formula, symmetry, theory, remark, result
Ca4P2Te, No. 122, r²SCAN+rVV10, -, one-dimensional r.m.s. amplitude of vibration of calcium atoms at 0 K 0.054 Å; one-dimensional r.m.s. amplitude of vibration of phosphorus atoms at 0 K 0.055 Å; one-dimensional r.m.s. amplitude of vibration of tellurium atoms at 0 K 0.039 Å
SrO2(001)/c-BN(110) stack, -, r²SCAN+rVV10 with HSE06 band edges, -, barrier height for holes going from SrO2 to BN 1.88 eV; barrier height for electrons going from BN to SrO2 0.79 eV
F-43m ZnS(110) on F-43m AlP(110), -, r²SCAN+rVV10, -, work per unit area to separate the interface into two free surfaces 1.86 J m-2; minimum atom–atom distance between film and substrate 2.32 Å; interface dipole Δ -0.149 eV
Pb2HgSeTe2, Imm2, TASK, -, electronic DOS in a window of about ±0.2 eV centered on the Fermi energy 0.239 states/eV per atom
KCdSbBr6, P312, SCAN+rVV10, doubtful, harmonic mean of the directional hole effective masses 4.561 m₀
C2/m Ga2O3(100) on P3121 Te(10-10), -, r²SCAN+rVV10 with HSE06 band edges, -, barrier height for holes going from Ga2O3 to Te -3.53 eV; barrier height for electrons going from Te to Ga2O3 0.225 eV
ZnGa2Se4(100)/RbAlF4(001) stack, -, r²SCAN+rVV10 with HSE06 band edges, -, barrier height for holes going from ZnGa2Se4 to RbAlF4 0.831 eV; barrier height for electrons going from RbAlF4 to ZnGa2Se4 -6.40 eV
HgCuRb2F6, No. 139, r2SCAN, -, net magnetization 0.1 μ_B/atom
ErFe3B2, P6/mmm, r2SCAN, 4f moments left out, maximum atomic magnetic moment μ_max 2.23 Bohr magnetons; magnetic polarization J 0.00 T; absolute value of the spin polarization at EF 0.00 %; FM stabilisation energy against the most favourable competing order -14 meV per magnetic atom
ZrV3In2C2, P3m1, PET-MAD-S 1.6 (machine-learned potential), -, isotropic shear modulus μ (Hill approximation) 86.74 GPa; VRH Young's modulus 212.8 GPa; C11 241.8 GPa; C12 72.59 GPa; C13 74.65 GPa; C33 239.4 GPa
NaCl-type ThC, -, HSE06, -, net magnetization 0.0 μ_B/atom
Zn7Se6Te, No. 160, r2SCAN, -, lowest Γ-point phonon frequency excluding acoustic modes (imaginary reported as negative) 27.93 cm-1